Computed values

DFT (r2SCAN) predicts that LaNiZn in C2/m, monoclinic has a main component V_zz of the EFG tensor at La of -5.37 ×10²¹ V/m², an electric field gradient asymmetry η at the lanthanum nucleus of 0.19, a magnitude of the La quadrupole coupling constant of 26.7 MHz, a highest nuclear quadrupole resonance frequency of lanthanum of 5.71 MHz, a main component V_zz of the EFG tensor at Ni of 9.15 ×10²¹ V/m² and an electric field gradient asymmetry η at the nickel nucleus of 0.35.

HSE06 + SOC gives beta′-Mg9Si5 a n_i(300 K) of 2.9e+17 cm^-3, a n_i(600 K) of 5.3e+18 cm^-3 and a n_i(900 K) of 2.1e+19 cm^-3.